{"formula": "Co2MnSn", "sg": "Fm-3m", "xc": "DFT (r2SCAN)", "highest mode slope [cm-1/GPa]": 2.8, "highest mode Gruneisen parameter": 1.92, "least Gruneisen parameter of modes from 50 cm-1": 1.85, "bulk modulus [GPa]": 172}
{"formula": "CrBeEr₃S₇", "sg": "#173", "xc": "DFT (r2SCAN)", "highest mode slope [cm-1/GPa]": 10.6, "highest mode Gruneisen parameter": 1.11, "least Gruneisen parameter of modes from 50 cm-1": -1.0, "bulk modulus [GPa]": 57}
{"formula": "pentlandite-type RhCo₈S₈", "xc": "DFT (r2SCAN)", "highest mode slope [cm-1/GPa]": 8.2, "highest mode Gruneisen parameter": 2.06, "bulk modulus [GPa]": 113}